Computed values

## K3Ag2Cl6 [I4/mmm]
r2SCAN+rVV10 results
hull distance: 21 meV atom⁻¹
cohesion energy: 3.08 eV atom⁻¹
DOS at E_F: 0.12 per eV per atom
unrenormalized Sommerfeld coefficient γ_0: 3.1 mJ/(mol K²)
density ρ: 2.98 g/cc

## Zr4Ni2Ga5 [P2/m]
r2SCAN meta-GGA results
hull distance: 127 meV atom⁻¹
cohesion energy: 4.77 eV atom⁻¹
DOS at E_F: 0.48 per eV per atom
unrenormalized Sommerfeld coefficient γ_0: 12.5 mJ/(mol K²)
density ρ: 7.28 g/cc

## LaAuGa2 [Cmcm]
r2SCAN meta-GGA results
hull distance: 9 meV atom⁻¹
cohesion energy: 4.05 eV atom⁻¹
DOS at E_F: 0.47 per eV per atom
unrenormalized Sommerfeld coefficient γ_0: 4.44 mJ/(mol K²)
density ρ: 8.94 g/cc
heat of formation with spin-orbit effects included: -0.809 eV atom⁻¹

## Rb4RhSbBr12 [P4/mmm]
r2SCAN+rVV10 results
hull distance: 0.0 meV atom⁻¹
cohesion energy: 2.88 eV atom⁻¹
DOS at E_F: 0.20 per eV per atom
unrenormalized Sommerfeld coefficient γ_0: 8.5 mJ/(mol K²)
density ρ: 4.46 g/cc
heat of formation with spin-orbit effects included: -1.225 eV atom⁻¹

## MgCu2Au [Pmmn]
r2SCAN meta-GGA results
hull distance: 92 meV atom⁻¹
cohesion energy: 3.44 eV atom⁻¹
DOS at E_F: 0.28 per eV per atom
unrenormalized Sommerfeld coefficient γ_0: 2.60 mJ/(mol K²)
density ρ: 10.05 g/cc
heat of formation with spin-orbit effects included: -0.226 eV atom⁻¹

## Fe7Ni3 [C2/m]
r2SCAN meta-GGA results
hull distance: 39 meV atom⁻¹
cohesion energy: 4.70 eV atom⁻¹
DOS at E_F: 0.68 per eV per atom
unrenormalized Sommerfeld coefficient γ_0: 16.0 mJ/(mol K²)
density ρ: 8.17 g/cc

## La4Re6O19 [I23]
r2SCAN meta-GGA results
hull distance: 0.0 meV atom⁻¹
cohesion energy: 6.43 eV atom⁻¹
DOS at E_F: 0.09 per eV per atom
unrenormalized Sommerfeld coefficient γ_0: 5.8 mJ/(mol K²)
density ρ: 8.85 g/cc
heat of formation with spin-orbit effects included: -2.457 eV atom⁻¹

## Hf4NiPt3 [Pm]
r2SCAN meta-GGA results
hull distance: 29 meV atom⁻¹
cohesion energy: 6.90 eV atom⁻¹
DOS at E_F: 0.64 per eV per atom
unrenormalized Sommerfeld coefficient γ_0: 12.08 mJ/(mol K²)
density ρ: 15.61 g/cc
heat of formation with spin-orbit effects included: -1.017 eV atom⁻¹

## Ba2Pd2Sb [C2/c]
r2SCAN+rVV10 results
hull distance: 83 meV atom⁻¹
cohesion energy: 4.08 eV atom⁻¹
DOS at E_F: 0.53 per eV per atom
unrenormalized Sommerfeld coefficient γ_0: 6.20 mJ/(mol K²)
density ρ: 7.47 g/cc
heat of formation with spin-orbit effects included: -0.847 eV atom⁻¹

## LaAu4In5 [C2/m]
r2SCAN meta-GGA results
hull distance: 75 meV atom⁻¹
cohesion energy: 3.40 eV atom⁻¹
DOS at E_F: 0.44 per eV per atom
unrenormalized Sommerfeld coefficient γ_0: 10.4 mJ/(mol K²)
density ρ: 10.06 g/cc
heat of formation with spin-orbit effects included: -0.446 eV atom⁻¹

## Fe4Pd5Pt4 [I4/m]
r2SCAN meta-GGA results
hull distance: 14 meV atom⁻¹
cohesion energy: 4.99 eV atom⁻¹
DOS at E_F: 0.52 per eV per atom
unrenormalized Sommerfeld coefficient γ_0: 15.9 mJ/(mol K²)
density ρ: 13.62 g/cc
heat of formation with spin-orbit effects included: -0.217 eV atom⁻¹

## NbFe2 [Fd-3m]
r2SCAN meta-GGA results
hull distance: 8 meV atom⁻¹
cohesion energy: 5.27 eV atom⁻¹
DOS at E_F: 1.07 per eV per atom
unrenormalized Sommerfeld coefficient γ_0: 7.59 mJ/(mol K²)
density ρ: 8.29 g/cc